First-principles data

At the r2SCAN level, CaMg30ZnO32 (space group No. 123) shows a formation energy of -2.92 eV per atom.